r2SCAN run on MnNi4Al3 (R-3m) finished: cell volume V (hexagonal axes, 24 atoms) = 284.4 Å³
r²SCAN+U run on Cu5ZnPt2O8 (Cmmm) finished: cell volume V = 366.7 Å³, number of formula units Z = 2
r2SCAN run on Nb4C3P (P6_3/mmc) finished: cell volume V (16 atoms) = 198.2 Å³
r2SCAN run on Pt6SnBi (I4/mmm) finished: cell volume V (32 atoms) = 598.7 Å³, volume per atom = 18.71 Å³
PBEsol run on Ag2GaBSe4 (I-42m) finished: cell volume V = 344.6 Å³, number of atoms in the cell = 16
r2SCAN run on NaOCN (sodium cyanate) (R3m) finished: cell volume V (hexagonal axes, 12 atoms) = 167.2 Å³
PET-OMAD-S (machine-learned potential) run on TaMoCN (P3m1) finished: cell volume V = 42.05 Å³, number of atoms in the cell = 4, volume per atom = 10.51 Å³
r2SCAN run on L10 CuNi finished: cell volume V = 21.70 Å³, number of atoms in the cell = 2
r2SCAN run on CoIr2PdGe4 (Pm) finished: cell volume V (8 atoms) = 120.6 Å³
LDA run on SiSe2 (silicon diselenide) (Cc) finished: cell volume V = 614.6 Å³, number of formula units Z = 8, volume per atom = 25.61 Å³
r²SCAN+rVV10 run on LaScC2 (P-1) finished: cell volume V = 273.9 Å³, number of formula units Z = 4
HSE06 run on La2IrAg (P4/mmm) finished: cell volume V (Z = 1) = 99.81 Å³
GFN1-xTB (tight binding) run on GeSi9 (R3m) finished: cell volume V (hexagonal axes) = 665.5 Å³, number of formula units Z = 3
HSE06 run on NiAg8 (I4/mmm) finished: cell volume V = 303.5 Å³, number of atoms in the cell = 18, volume per atom = 16.86 Å³
CHGNet 0.3.0 (machine-learned potential) run on MoN (molybdenum mononitride) (P6_3/mmc) finished: cell volume V = 81.94 Å³, number of formula units Z = 4
r²SCAN+rVV10 run on RbTlNbBr6 (C2/c) finished: cell volume V = 1330 Å³, number of formula units Z = 4